Ba3Pt4As4 (Immm)
functional: r²SCAN
volume of the unit cell (22 atoms): 520.1 Å³
volume per atom: 23.64 Å³

hexagonal Al₂SeS (P6̄m2)
functional: PET-MAD-S 1.6+D3(BJ) (machine-learned potential)
volume of the unit cell: 187.3 Å³
number of atoms in the cell: 8

Co4F15 (P1)
functional: r2SCAN+U
volume of the unit cell (19 atoms): 220.6 Å³

tetragonal TaAl₂ (P4/nmm)
functional: r²SCAN
volume of the unit cell (Z = 2): 105.0 Å³

tetragonal CaMgZn₂Al (I4̄m2)
functional: LDA
volume of the unit cell (10 atoms): 194.9 Å³

3R-Nb₂CS₂
functional: r²SCAN
volume of the unit cell (hexagonal axes, Z = 3): 247.2 Å³

hexagonal BaTa₃Zn₅ (P6/mmm)
functional: r²SCAN
volume of the unit cell: 756.0 Å³
number of formula units Z: 4

rhombohedral InTe (R3m)
functional: PBE+D3(BJ)
volume of the unit cell (hexagonal axes): 422.2 Å³
number of formula units Z: 6